Calculations on CaHf(BO3)2 (R-3) with Boltzmann equation in r²SCAN yield a fractional contribution of intermode tunnelling to κ<sub>ph</sub> at room temperature from the phonon Boltzmann equation in r2SCAN of 3.53 %, a ratio of maximum to minimum directional lattice thermal conductivity at room temperature from the Boltzmann transport equation with the r2SCAN functional of 1.65, a minimum principal component of κ<sub>ph</sub>(300 K) from the BTE at the r²SCAN level of 4.70 W/(m K), an average phonon broadening relative to mode frequency at room temperature from the BTE with the r2SCAN functional of 1.60 %, a lattice thermal conductivity (κ<sub>xx</sub> + κ<sub>yy</sub> + κ<sub>zz</sub>)/3 at room temperature (r2SCAN, BTE) of 6.75 W/(m K) and a r2SCAN orientationally averaged lattice thermal conductivity κ<sub>lat</sub> for 20 nm grains at room temperature of 2.78 W/(m K). Calculations on YPdAs (F-43m) with PET-MAD-S 1.6+D3(BJ) (machine-learned potential) (remark: without LO-TO splitting) yield a highest Γ-point phonon frequency of 188 cm-1. With EAM (force field), we obtain for TaPtCu (P-6m2) a lowest optical-branch frequency at the BZ center (negative for an imaginary mode) of -40.80 cm-1. With r²SCAN+rVV10, we obtain for a cubic SnTe(100)/orthorhombic Si<sub>2</sub>CN<sub>4</sub>(100) junction a W<sub>sep</sub> of 0.73 J/m2, a shortest interfacial contact distance of 2.20 Å and an interface dipole potential step ΔV of -0.98 eV. Calculations on CuMg30MnO32 (P4/mmm) with r²SCAN+U shifted to the HSE06 gap yield a computed absorption threshold measured from the band-gap energy of 0.21 eV, a direct-transition absorption onset at α = 10 × 10⁴ cm⁻¹ of 2.30 eV, an absorption coefficient at 589 nm from direct transitions of 0.084 per μm and a theoretical maximum power conversion efficiency of a 0.5 μm thick solar cell from direct absorption of 14.3 %. With r²SCAN, from the optical spectrum, we obtain for MoRu<sub>3</sub> (P6<sub>3</sub>/mmc) a free-carrier plasma frequency ω<sub>p</sub> of 6.08 eV. Calculations on NbNiB<sub>2</sub> (Pnma) with DFT-r2SCAN yield a mean on-site force constant Φ<sub>ii</sub> of Nb of 263 N/m, a mean on-site force constant Φ<sub>ii</sub> of Ni of 232 N/m and a mean on-site force constant Φ<sub>ii</sub> of B of 224 N/m. With r²SCAN-L, we obtain for NiSiP (F-43m) (with the lattice vectors of NiAlP) a total magnetic moment per atom of 0.00 μ_B/atom. With DFT-r2SCAN, we obtain for YPt<sub>3</sub>Ga<sub>2</sub> (P6/mmm) a Ga 4p orbital occupancy per atom of 2.3 and a centroid of the occupied Ga 4p PDOS (E<sub>F</sub> = 0) of -4.38 eV. With r²SCAN with HSE06 band edges, we obtain for Te on the Bi site (Te<sub>Bi</sub>) in Bi<sub>3</sub>(TeO<sub>6</sub>)(BO<sub>3</sub>) (P6<sub>3</sub>) (in the growth limit that most favours this defect) a defect formation energy at mid-gap of 0.68 eV. Calculations on InSnMoO6 (P42nm) with r²SCAN+U yield an electric field gradient V<sub>zz</sub> at In of 8.07 ×10²¹ V/m², an indium electric field gradient (EFG) asymmetry parameter of 0.70, a magnitude of e²qQ/h at the In site of 151 MHz, a highest nuclear quadrupole resonance frequency of indium of 24.1 MHz, an electric field gradient V<sub>zz</sub> at Sn of 8.32 ×10²¹ V/m² and a tin electric field gradient (EFG) asymmetry parameter of 0.69. With DFT-r2SCAN, we obtain for Li<sub>6</sub>NBr<sub>2</sub>Cl (I4/m) a density of states effective mass for electrons of 0.38 m_e, a CB effective density of states at room temperature of 6e+18 cm⁻³, an energy difference between the first and second conduction bands of 1.22 eV, a hole effective mass m<sub>h</sub>* of 8.9 m_e, a m*<sub>DOS</sub>,h of 9.7 m_e and an effective density of states in the valence band at room temperature of 7.6e+20 cm⁻³. With DFT-r2SCAN, we obtain for Hf2VS4 (C2/m) a density of states at the Fermi level with spin-orbit coupling of 0.33 per eV per atom and a cohesive energy with SOC of 5.67 eV per atom. Calculations on HfZr<sub>2</sub>NbN<sub>4</sub> (I4/mmm) with DFT-PBEsol yield a volume of 11.4 Å3/atom. Calculations on Mg2Pd8Sb (C2/m) with DFT-r2SCAN yield a 46 component of the elastic stiffness tensor in Voigt notation of -7.0 GPa. Calculations on Li<sub>4</sub>P<sub>2</sub>O<sub>7</sub> (lithium diphosphate) (P2<sub>1</sub>/c) with DFT-r2SCAN yield a minimum P–O interatomic distance of 1.51 Å and a minimum Li–O interatomic distance of 1.86 Å. With r²SCAN+U, we obtain for KTlPuBr<sub>6</sub> (P-31c) a total magnetic moment per atom of 0.44 μ_B/atom. Calculations on TaRh<sub>2</sub> (Cmmm) with DFT-r2SCAN (remark: metallic, and in good metals electrons carry most of the heat) yield a B/G of 2.45, a v<sub>l</sub> of 5.41 km s⁻¹, a transverse speed of sound of 2.78 km s⁻¹, an average speed of sound of 3.12 km s⁻¹, a Debye temperature of 377 K and a lower limit of lattice thermal conductivity of 1.0 W/(m K). Calculations on alpha-zirconium nitride chloride with r²SCAN+rVV10 yield an electric field gradient V<sub>zz</sub> at Zr of 8.16 ×10²¹ V/m², a zirconium electric field gradient (EFG) asymmetry parameter of 0.38, a magnitude of e²qQ/h at the Zr site of 34.7 MHz, a highest nuclear quadrupole resonance frequency of zirconium of 10.1 MHz, an electric field gradient V<sub>zz</sub> at N of 0.55 ×10²¹ V/m² and a nitrogen electric field gradient (EFG) asymmetry parameter of 0.30. Calculations on Pd<sub>5</sub>AuCu<sub>8</sub> (Amm2) (at p = 2.5 GPa) with DFT-r2SCAN yield a volume of 13.0 Å3/atom. Calculations on CuPtCl5 (C2/c) with r²SCAN+U+rVV10 yield an imaginary part of the interband dielectric function at 0.5 eV of 6.2, an imaginary part of the interband dielectric function at 0.75 eV of 5.7, an imaginary part of the interband dielectric function at 1 eV of 3.9, an imaginary part of the interband dielectric function at 1.25 eV of 3.3, an imaginary part of the interband dielectric function at 1.5 eV of 4.4 and an imaginary part of the interband dielectric function at 2 eV of 5.3. With v2-sregTM, we obtain for HfNbCr<sub>4</sub> (F-43m) ((110) in-plane biaxial strain of -1.5%) a DOS near E<sub>F</sub> (about ±0.2 eV) of 0.610 states/eV per atom. With r²SCAN+rVV10, we obtain for RbKHg<sub>2</sub>As<sub>2</sub> (P-3m1) (evaluated at temperature T = 300 K) a 50% quantile of the κ<sub>L</sub>-weighted phonon frequency distribution for a 100 nm grain size of 43 cm-1 and a 90% quantile of the κ<sub>L</sub>-weighted phonon frequency distribution for a 100 nm grain size of 173 cm-1. With DFT-r2SCAN, we obtain for LuBiO3 (R3c) (at 300 K) an ω at 50% κ<sub>ph</sub> accumulation of 40 cm-1 and an ω at 90% κ<sub>ph</sub> accumulation of 137 cm-1.